When MnWO4 in Cc is calculated with r2SCAN+U, the mass density is 7.12 g/cm³. Measurements on MnWO4 (P2/c) find a density of 7.2 g/cm³.
When BaPt3 in R-3m is calculated with r2SCAN meta-GGA, the mass density is 14.75 g/cm³, the energy relative to competing phases is 8 meV/atom, the E_coh per atom is 5.48 eV atom⁻¹ and the electronic density of states at the Fermi level N(EF) is 0.55 per eV per atom.
When Lu2S in P-3m1 is calculated with r2SCAN meta-GGA, the mass density is 8.99 g/cm³, the E_coh per atom is 5.25 eV atom⁻¹ and the electronic density of states at the Fermi level N(EF) is 0.806 per eV per atom.
When AgZnGaS3 in Cm is calculated with r2SCAN meta-GGA, the mass density is 4.50 g/cm³ and the energy relative to competing phases is 22 meV/atom.
We ran r2SCAN meta-GGA on LuRuIrSn in F-43m and found that its mass density is 14.15 g/cm³, its energy relative to competing phases is 46 meV/atom, its E_coh per atom is 5.87 eV atom⁻¹ and its electronic density of states at the Fermi level N(EF) is 0.09 per eV per atom.
We ran r2SCAN meta-GGA on V2As in Pmmn (no spin) and found that its mass density is 7.08 g/cm³, its E_coh per atom is 4.59 eV atom⁻¹ and its electronic density of states at the Fermi level N(EF) is 0.945 per eV per atom. When V2As (phase not stated) is measured, the density is 6.39 g/cm³.
We ran r2SCAN meta-GGA on CsCl-type LaIn in Pm-3m and found that its mass density is 6.79 g/cm³ and its electronic density of states at the Fermi level N(EF) is 0.43 per eV per atom.
When ZrCu4Sn in F-43m is calculated with DFT (PBE), the mass density is 8.42 g/cm³, the energy relative to competing phases is 126 meV/atom, the E_coh per atom is 3.98 eV atom⁻¹ and the electronic density of states at the Fermi level N(EF) is 1.09 per eV per atom.
When YNiGe2 in Immm is calculated with r2SCAN meta-GGA, the mass density is 6.95 g/cm³, the energy relative to competing phases is 14 meV/atom, the E_coh per atom is 4.86 eV atom⁻¹ and the electronic density of states at the Fermi level N(EF) is 0.37 per eV per atom.
When delta-WN is calculated with DFT (PBEsol), the mass density is 16.30 g/cm³, the mean distance to the closest neighbouring atom is 2.183 Å, the lattice constant a is 2.845 Å, the unit-cell parameter c is 2.876 Å and the mean distance between the tungsten site and the 6 closest atoms is 2.183 Å. As measured, it has a density of 15940 kg/m³ (hexagonal) and a = 2.893, c = 2.826 Å (simple hexagonal, 298 K).
When SrSnGeSe3S in Ama2 is calculated with r2SCAN+rVV10, the mass density is 4.84 g/cm³, the energy relative to competing phases is 8 meV/atom and the E_coh per atom is 3.94 eV atom⁻¹.
We ran r2SCAN meta-GGA on Ni3Ga4Ge3 in Im-3m and found that its mass density is 7.49 g/cm³, its E_coh per atom is 3.80 eV atom⁻¹ and its electronic density of states at the Fermi level N(EF) is 0.516 per eV per atom.
We ran r2SCAN meta-GGA on URh2Zn2 in I4/mmm and found that its mass density is 11.99 g/cm³, its E_coh per atom is 4.29 eV atom⁻¹ and its electronic density of states at the Fermi level N(EF) is 0.894 per eV per atom.
We ran DFT (PBEsol) on Sc2AlN3 in Immm and found that its mass density is 4.274 g/cm³, its mean distance to the closest neighbouring atom is 2.126 Å, its lattice constant a is 3.059 Å, its lattice constant b is 4.413 Å, its unit-cell parameter c is 9.147 Å and its mean distance between the aluminum site and the 6 closest atoms is 2.131 Å.
We ran r2SCAN meta-GGA on CsLiWO4 in P31c and found that its mass density is 4.71 g/cm³, its energy relative to competing phases is 9 meV/atom and its E_coh per atom is 5.48 eV atom⁻¹.
When Gd3CoAl3Ge2 in P-62m is calculated with r2SCAN meta-GGA, the mass density is 7.12 g/cm³, the energy relative to competing phases is -3 meV/atom, the E_coh per atom is 4.65 eV atom⁻¹ and the electronic density of states at the Fermi level N(EF) is 0.23 per eV per atom.
We ran r2SCAN+U on delafossite AgCrO2 in R-3m and found that its mass density is 6.63 g/cm³ and its energy relative to competing phases is -78 meV/atom. When it is measured, the density is 6850 kg/m³.
We ran r2SCAN meta-GGA on Cs2PdAuO4 in Amm2 and found that its mass density is 5.39 g/cm³, its E_coh per atom is 3.45 eV atom⁻¹ and its electronic density of states at the Fermi level N(EF) is 0.371 per eV per atom.
We ran DFT (PBEsol) on Ni3Sn2Te2 in R-3m and found that its mass density is 8.520 g/cm³, its mean distance to the closest neighbouring atom is 2.567 Å, its lattice constant a is 5.473 Å, its unit-cell parameter c is 15.07 Å and its mean distance between the tellurium site and the 3 closest atoms is 2.453 Å.
We ran r2SCAN meta-GGA on PdB in Cmcm and found that its mass density is 9.34 g/cm³, its E_coh per atom is 5.16 eV atom⁻¹ and its electronic density of states at the Fermi level N(EF) is 0.353 per eV per atom.
When LiSn2VO6 in R-3 is calculated with r2SCAN+U, the mass density is 5.78 g/cm³.
When RbUF6 in Cmme is calculated with r2SCAN+rVV10, the mass density is 5.26 g/cm³, the energy relative to competing phases is 10 meV/atom and the E_coh per atom is 5.24 eV atom⁻¹.
When GdFe3(BO3)4 in R32 is calculated with r2SCAN+U, the mass density is 4.62 g/cm³ and the energy relative to competing phases is 10 meV/atom.
When Y2RuZn3 in P21/m is calculated with r2SCAN meta-GGA, the mass density is 6.85 g/cm³, the energy relative to competing phases is 23 meV/atom, the E_coh per atom is 3.56 eV atom⁻¹ and the electronic density of states at the Fermi level N(EF) is 0.63 per eV per atom.
When Ta2CSe2 in P-3m1 is calculated with r2SCAN+rVV10, the mass density is 10.21 g/cm³, the energy relative to competing phases is -68 meV/atom, the E_coh per atom is 6.83 eV atom⁻¹ and the electronic density of states at the Fermi level N(EF) is 0.16 per eV per atom.
We ran r2SCAN meta-GGA on Ti2Pt3Al8 in P4/mmm and found that its mass density is 6.80 g/cm³, its energy relative to competing phases is 45 meV/atom, its E_coh per atom is 5.03 eV atom⁻¹ and its electronic density of states at the Fermi level N(EF) is 0.38 per eV per atom.
When Cs2AlTaO5 in P4/nmm is calculated with r2SCAN meta-GGA, the mass density is 5.83 g/cm³, the energy relative to competing phases is 182 meV/atom and the E_coh per atom is 5.65 eV atom⁻¹.
We ran r2SCAN+U+rVV10 on FeInCl3 in C2/c and found that its mass density is 3.89 g/cm³ and its energy relative to competing phases is 25 meV/atom.
We ran r2SCAN meta-GGA on FeIrP in Pnma and found that its mass density is 11.72 g/cm³, its energy relative to competing phases is 136 meV/atom, its E_coh per atom is 5.42 eV atom⁻¹ and its electronic density of states at the Fermi level N(EF) is 0.35 per eV per atom.
When BaRu3C in Pm-3m is calculated with r2SCAN meta-GGA, the mass density is 9.71 g/cm³, the E_coh per atom is 5.09 eV atom⁻¹ and the electronic density of states at the Fermi level N(EF) is 0.98 per eV per atom.
When LiCa4Ge2Si in I4/mcm is calculated with r2SCAN meta-GGA, the mass density is 2.72 g/cm³, the energy relative to competing phases is 66 meV/atom, the E_coh per atom is 3.37 eV atom⁻¹ and the electronic density of states at the Fermi level N(EF) is 0.76 per eV per atom.
When Mn2FeAuTe4 in P2221 is calculated with r2SCAN meta-GGA, the mass density is 6.04 g/cm³ and the E_coh per atom is 3.25 eV atom⁻¹.